First-principles data

- 1T-SnSe₂ [P-3m1, #164]: PBE+D3 unit cell volume (Z = 1) 79.64 Å³
- spinel CdCr₂Se₄ [Fd-3m, #227]: LAK volume of the unit cell 1323 Å³, number of atoms in the cell 56